Calculated properties

Within r²SCAN+rVV10, C13H11CuN3O2S in P-1 is found to have an energy above the ground-state hull of 207 meV/atom, a cohesive energy Ec of 5.08 eV per atom and a density ρ of 1.82 g cm⁻³.